Computed values

Cs₂Na₂PuS₄ [C2/m]
functional: r2SCAN+rVV10
unit cell volume (Z = 2): 511.0 Å³

BaMg₂P₂O₈ [R3̄]
functional: r2SCAN
volume of the conventional unit cell (hexagonal axes): 471.2 Å³
number of atoms in the cell: 39
volume per atom: 12.08 Å³

Zn3SnSe5 [P-421m]
functional: r2SCAN+rVV10
cell volume (36 atoms): 884.9 Å³
volume per atom: 24.58 Å³

SrMg4In4 [P42/nmc]
functional: r2SCAN
cell volume V (Z = 2): 479.7 Å³

ordered Cs₀.₅Rb₁.₅NaAs [P3m1]
functional: PBEsol
unit-cell volume: 288.1 Å³
number of atoms in the cell: 8

PbRuCl₆ [C2/m]
functional: r2SCAN+rVV10
unit cell volume (Z = 2): 434.1 Å³
volume per atom: 27.13 Å³

YRhSb [Pnma]
functional: r2SCAN
volume of the conventional unit cell (12 atoms): 254.9 Å³

LaYNb₄Ru₆ [I4/mmm]
functional: SOGGA
unit cell volume (Z = 2): 407.4 Å³

4H-Ag [P63/mmc]
functional: SCAN
unit-cell volume (4 atoms): 68.07 Å³

Sr₂HfSnO₆ [C2/m]
functional: r2SCAN
unit cell volume: 269.4 Å³
number of atoms in the cell: 20

TlBi₂CuS₄ [Cmcm]
functional: r2SCAN+rVV10
unit cell volume (32 atoms): 769.9 Å³
volume per atom: 24.06 Å³

Ba₂SmReO₆ [Fm3̄m]
functional: PBE
unit cell volume (Z = 4): 621.2 Å³